Computed values

MnNiSTe [R3m], nanosheet, 2-layer
functional: r²SCAN
remark: doubtful
workfunction: 4.83 eV

Y$_2$AgSe [R$\bar{3}$m]
functional: r2SCAN+rVV10
NN Y–Se separation: 2.89 Å
NN Y–Ag separation: 2.97 Å

C$_{18}$H$_{12}$Lu$_2$O$_{14}$ [P$\bar{1}$], sulfur dopant on an oxygen site (SO), Wyckoff site 2i, x = 0.25, y = 0.99, z = 0.61
functional: r2SCAN+rVV10 with HSE06 band edges
E(0/+1) - E$_{VBM}$: 0.81 eV
E$_{CBM}$ - E(0/+1): 3.52 eV

Ba$_3$Au$_4$In$_4$ [Immm]
functional: r²SCAN
per-atom electron population of the occupied In(5p) states: 2.5
mean energy of the filled indium 5p states measured from the Fermi level: -2.34 eV

cubic SrTiO$_3$(110) on orthorhombic MoO$_3$(100)
functional: r2SCAN+rVV10
work of separation (WoS): 0.343 J m⁻²
shortest distance across the interface: 2.70 Å
potential step due to the interface dipole: -0.276 eV

Au$_2$InO$_4$ [I4$_1$/a], in the unit cell of Cu$_2$InO$_4$
functional: TASK
remark: doubtful: the average over energy may be far from the value at the Fermi level itself, and can even change the other way
density of states within about 0.4 eV of the Fermi energy: 0.417 states/eV per atom

RuRhZnSb [F-43m]
functional: r²SCAN
Ru-4d N(E$_F$) per eV per Ru atom: 0.77
Rh-4d N(E$_F$) per eV per Rh atom: 0.53
Zn-3d N(E$_F$) per eV per Zn atom: 0.006
Sb-5s N(E$_F$) per eV per Sb atom: 0.088
Sb-5p N(E$_F$) per eV per Sb atom: 0.18

K$_3$Mn$_2$I$_8$ [R$\bar{3}$m]
functional: r2SCAN+U+rVV10
net magnetization: 0.19 T
Fermi-level spin polarization: 100 %

Ho$_4$IrIn [F$\bar{4}$3m]
functional: r²SCAN
per-atom electron population of the occupied Ho(5d) states: 2.1
mean energy of the filled holmium 5d states measured from the Fermi level: -1.79 eV
per-atom electron population of the occupied Ir(5d) states: 8.1
mean energy of the filled iridium 5d states measured from the Fermi level: -2.86 eV
per-atom electron population of the occupied In(5s) states: 1.1
mean energy of the filled indium 5s states measured from the Fermi level: -5.83 eV

hexagonal tungsten bronze-type aluminum fluoride, valence-band holes
functional: HSE06 with spin–orbit coupling
maximum S²σ/τ at 300 K: 14 ×10¹⁰ W/(m K² s)
maximum S²σ/τ at 600 K: 25 ×10¹⁰ W/(m K² s)
maximum S²σ/τ at 900 K: 28 ×10¹⁰ W/(m K² s)

Na$_2$ZnGe$_2$S$_6$ [Cc]
functional: r²SCAN
B/G: 1.74
speed of sound (longitudinal): 3.92 km s⁻¹
speed of sound (transverse waves): 2.24 km s⁻¹
v$_m$: 2.49 km s⁻¹
θ$_D$: 259 K
minimal lattice thermal conductivity (k$_{min}$): 0.57 W/(m K)

Cs$_3$P$_7$ [P4$_1$]
functional: r2SCAN+rVV10
electron effective mass for density of states calculations: 1.8 m_0
N$_C$ (300 K): 6.3e+19 per cm³
energy offset of the second conduction band from the first: 0.00 eV
hole effective mass: 12 m_0
m$_{dh}$*: 11 m_0
effective density of states for holes at T = 300 K: 9.5e+20 per cm³

hexagonal CdSe(10$\bar{1}$0)/cubic InP(111)A interface, lattice match 2
functional: r2SCAN+rVV10 with HSE06 band edges
hole barrier from the film into the substrate: -0.495 eV
electron barrier from the substrate into the film: -0.419 eV

Zr$_5$Pt$_3$ [P6$_3$/mcm]
functional: r²SCAN
ε″ (interband, 0.5 eV): 61
ε″ (interband, 0.75 eV): 37
ε″ (interband, 1 eV): 33
ε″ (interband, 1.25 eV): 30
ε″ (interband, 1.5 eV): 24
ε″ (interband, 2 eV): 22

Y$_2$RhAl$_8$ [P4/mmm]
functional: DFT-LDA
formation energy: -0.59 eV atom⁻¹

BaGa(BO$_3$)F$_2$ [P6$_3$/m], erbium dopant on a barium site (ErBa)
functional: r2SCAN with HSE06 band edges
non-4f unpaired-electron count for net charge +1: 0.00
non-4f unpaired-electron count for net charge 0: 1
non-4f unpaired-electron count for net charge -1: 0.00